Simulation summary

## TaCu [Cmcm]
DFT-r2SCAN results
volume of the unit cell: 118.3 Å³
number of formula units Z: 4

## Fe5In [P-3m1]
SCAN results
unit-cell volume (6 atoms): 77.89 Å³

## hcp titanium
vdW-DF3-opt2 results
unit cell volume (2 atoms): 33.79 Å³
volume per atom: 16.89 Å³

## SnWS4 [P3m1]
rev-vdW-DF2 results
cell volume V: 123.2 Å³
number of atoms in the cell: 6

## Ra2MgPtO6 [Fm-3m]
DFT-r2SCAN results
volume of the unit cell: 554.0 Å³
number of formula units Z: 4
volume per atom: 13.85 Å³

## ordered Ge0.5Sn0.5Pb2C2 [I-4]
r²SCAN+D3(BJ) results
cell volume: 404.6 Å³
number of atoms in the cell: 20
volume per atom: 20.23 Å³

## zinc-blende ZnS [F-43m]
DFT-PBE results
unit-cell volume: 162.4 Å³
number of atoms in the cell: 8

## LiTaPd2 [I4/mmm]
DFT-PBEsol results
cell volume: 115.7 Å³
number of formula units Z: 2

## Co4Ga3Ge [R3]
DFT-r2SCAN results
unit cell volume (hexagonal axes): 292.3 Å³
number of formula units Z: 3

## Ti4PAsBiSb [P2/m]
DFT-PBEsol results
unit cell volume: 149.2 Å³
number of atoms in the cell: 8

## Ca4BiTe2Br [I4/mmm]
PET-OMat-S (machine-learned potential) results
volume of the conventional unit cell: 524.4 Å³
number of atoms in the cell: 16

## IrP2O5 [P321]
r²SCAN+rVV10 results
unit cell volume: 954.7 Å³
number of formula units Z: 9
volume per atom: 13.26 Å³

## BaPAs [P21/m]
BEEF-vdW results
volume of the conventional unit cell (Z = 2): 170.0 Å³

## BiNi2Se3 [P-3m1]
DFT-r2SCAN results
cell volume V (Z = 2): 241.1 Å³

## RbAgSb2S4 [C2]
SG4 results
volume of the unit cell (Z = 2): 484.3 Å³
volume per atom: 30.27 Å³

## V5Si [Cmmm]
PET-OMat-S (machine-learned potential) results
volume of the unit cell (Z = 2): 158.2 Å³